First-principles data

AgPO3 [Pnma] / r2SCAN shifted to the HSE06 gap / refractive index at 589 nm (along a): 1.71 / refractive index at 589 nm (along b): 1.78 / refractive index at 589 nm (along c): 1.73